Calculated properties

When orthorhombic Bi2OSe2 (space group Cmc21) is calculated with LDA, the mean electron mass is 0.27 m_e.
We ran r2SCAN on Ga-1212 (Sr2YCu2GaO7) (at 300 K) and found that its frequency below which heat is carried (50%) is 67 cm-1 and its frequency below which heat is carried (90%) is 333 cm-1.
When monoclinic Sr6Te3SeS2 (space group C2/m) (at 600 K) is calculated with r2SCAN+rVV10, the frequency below which heat is carried in 100 nm grains (50%) is 54 cm-1 and the frequency below which heat is carried in 100 nm grains (90%) is 104 cm-1.
We ran HSE06 on Ga_Si–F_i in zinc-blende Si0.5Ge0.5 (an ordered alloy) (remark: Ga_Si–F_i can rearrange into a lower defect) and found that its metastable transition level above valence band (-1/-2) is 0.27 eV and its metastable transition level below conduction band (-1/-2) is 0.82 eV.
When C7H15ClN2O4 (space group P1) is calculated with r2SCAN+rVV10, the elastic constant (C11) is 26.1 GPa, the elastic constant (C12) is 12.5 GPa, the elastic constant (C13) is 14.0 GPa, the elastic constant (C22) is 25.3 GPa, the elastic constant (C23) is 14.1 GPa and the elastic constant (C33) is 25.9 GPa.
When V_In^{0} in orthorhombic Sm11Ni4In9 (space group Cmmm) (site 8q at 0.15 0.07 0.5, In-rich) is calculated with r2SCAN (remark: ends as Ni on In's site beside a vacancy of Ni), the defect formation energy is 2.14 eV.
We ran r2SCAN+rVV10 on rhombohedral AcHICl (space group R3m) and found that its shear modulus is 15.1 GPa, its Young's modulus is 37.5 GPa, its Poisson ratio is 0.24, its density is 5.70 g/cm³, its hydrostatic bulk modulus is 19.8 GPa and its universal anisotropy index is 2.7.
When F_S in triclinic SbPS4 (space group P-1) (site 2i at 0.24 0.63 0.66) is calculated with r2SCAN+rVV10 with HSE06 band edges, the zero phonon line (electron capture at charge 0) is 1.48 eV and the relaxation energy (electron capture at charge 0) is 1.37 eV.
When Te_Cd in monoclinic ordered Cd0.5Zn0.5Te (space group Cm) (site 2a at 0 0 0) is calculated with r2SCAN+rVV10 with HSE06 band edges (remark: further charges may be stable), the transition level above valence band (+2/+1) is 0.07 eV, the transition level below conduction band (+2/+1) is 1.77 eV, the transition level above valence band (+1/0) is 0.34 eV, the transition level below conduction band (+1/0) is 1.50 eV, the transition level above valence band (0/-2) is 1.27 eV and the transition level below conduction band (0/-2) is 0.57 eV.
When tetragonal V4O5 (space group I4/m) is calculated with r2SCAN+U (remark: not an altermagnet), the spin polarisation of a current along its best direction is 0.00 %, the largest altermagnetic splitting is 0.00 eV and the mean altermagnetic splitting is 0.000 eV.
When orthorhombic CdH2SCl2 (space group Cmc21) is calculated with r2SCAN+rVV10, the field gradient Vzz (Cd) is 5.47 ×10²¹ V/m², the field gradient's asymmetry (Cd) is 0.80, the field gradient Vzz (H) is 1.89 ×10²¹ V/m², the field gradient's asymmetry (H) is 0.07, the quadrupole coupling size (H) is 0.130 MHz and the highest NQR line (H) is 0.100 MHz.
When V_Ge in monoclinic MgGeN2 (space group Cm) (site 2a at 0.75 0 0.27) is calculated with HSE06 (remark: further charges may be stable), the transition level above valence band (+2/+1) is 0.21 eV, the transition level below conduction band (+2/+1) is 2.54 eV, the transition level above valence band (+1/0) is 0.48 eV, the transition level below conduction band (+1/0) is 2.28 eV, the transition level above valence band (0/-1) is 1.86 eV and the transition level below conduction band (0/-1) is 0.90 eV.